When monoclinic Ba2F8Sn (C2/m) is calculated with DFT (r2SCAN), the electron Frohlich coupling is 5.42, the electron polaron binding is 219 meV, the hole Frohlich coupling is 16.7 and the mean longitudinal polar phonon is 37 meV.
We ran DFT (r2SCAN) on O3-NaO2Rh and found that its electron Frohlich coupling is 1.01, its electron polaron binding is 64 meV, its electron polaron mass is 1.1 m_e, its hole Frohlich coupling is 2.32, its hole polaron binding is 149 meV and its hole polaron mass is 6.6 m_e.
We ran DFT (r2SCAN) on MgGaRhO4 (Imma) and found that its electron Frohlich coupling is 0.996, its electron polaron binding is 73 meV, its electron polaron mass is 0.65 m_e, its hole Frohlich coupling is 1.85, its hole polaron binding is 137 meV and its hole polaron mass is 2.7 m_e.
We ran DFT (r2SCAN) on triclinic O4PbRb4 (P-1) and found that its electron Frohlich coupling is 3.22, its electron polaron binding is 112 meV, its electron polaron mass is 1.0 m_e and its mean longitudinal polar phonon is 33 meV.
When triclinic C2H6K3O8P (P-1) is calculated with r2SCAN+rVV10 and r2SCAN, the electron Frohlich coupling is 4.04, the electron polaron binding is 194 meV, the electron polaron mass is 2.2 m_e, the hole Frohlich coupling is 26.9 and the mean longitudinal polar phonon is 45 meV.
We ran DFT (r2SCAN) on KAl(CO3)(OH)2 (Cmcm) and found that its electron Frohlich coupling is 3.08, its electron polaron binding is 195 meV, its electron polaron mass is 1.2 m_e, its hole Frohlich coupling is 8.42 and its mean longitudinal polar phonon is 61 meV.
When Ba3ZrSn2O9 (P-3m1) is calculated with DFT (r2SCAN), the electron Frohlich coupling is 1.70, the electron polaron binding is 108 meV, the electron polaron mass is 0.49 m_e, the hole Frohlich coupling is 3.76, the hole polaron binding is 247 meV and the hole polaron mass is 4.6 m_e.
We ran DFT (r2SCAN) on orthorhombic Ag2GePbS4 (Ama2) and found that its electron Frohlich coupling is 1.81, its electron polaron binding is 35 meV, its electron polaron mass is 0.69 m_e, its hole Frohlich coupling is 2.47, its hole polaron binding is 48 meV and its hole polaron mass is 1.5 m_e.
When Sr2OsH6 (Fm-3m) is calculated with DFT (r2SCAN), the electron Frohlich coupling is 2.82, the electron polaron binding is 94 meV, the electron polaron mass is 1.4 m_e, the hole Frohlich coupling is 10.0 and the mean longitudinal polar phonon is 32 meV.
We ran DFT (r2SCAN) on BaSi6ON8 (Imm2) and found that its electron Frohlich coupling is 3.00, its electron polaron binding is 168 meV, its electron polaron mass is 1.9 m_e, its hole Frohlich coupling is 4.53, its hole polaron binding is 262 meV and its mean longitudinal polar phonon is 54 meV.
We ran DFT (r2SCAN) on monoclinic Au2F8Zn (P2_1/c) and found that its electron Frohlich coupling is 4.62, its electron polaron binding is 174 meV, its hole Frohlich coupling is 7.12 and its mean longitudinal polar phonon is 36 meV.
We ran DFT (r2SCAN) on tetragonal BPSe4 (I-4) and found that its electron Frohlich coupling is 0.479, its electron polaron binding is 20 meV, its electron polaron mass is 1.2 m_e, its hole Frohlich coupling is 0.319, its hole polaron binding is 14 meV and its hole polaron mass is 0.49 m_e.
When monoclinic CdCN3H6Br3 (C2/c) is calculated with r2SCAN+rVV10 and r2SCAN, the electron Frohlich coupling is 3.67, the electron polaron binding is 102 meV, the electron polaron mass is 1.1 m_e and the mean longitudinal polar phonon is 26 meV.
We ran r2SCAN+rVV10 and r2SCAN on triclinic As2F12Zn (P-1) and found that its electron Frohlich coupling is 3.58, its electron polaron binding is 193 meV, its electron polaron mass is 1.7 m_e and its mean longitudinal polar phonon is 51 meV.
When orthorhombic AsBaCaMgP (Cmc2_1) is calculated with r2SCAN+rVV10 and r2SCAN, the electron Frohlich coupling is 0.989, the electron polaron binding is 28 meV, the electron polaron mass is 0.44 m_e, the hole Frohlich coupling is 1.07, the hole polaron binding is 31 meV and the hole polaron mass is 0.55 m_e.
When rhombohedral Bi2S3 (R-3c) is calculated with r2SCAN+rVV10 and r2SCAN, the electron Frohlich coupling is 0.909, the electron polaron binding is 28 meV, the electron polaron mass is 0.36 m_e, the hole Frohlich coupling is 0.894, the hole polaron binding is 28 meV and the hole polaron mass is 0.39 m_e.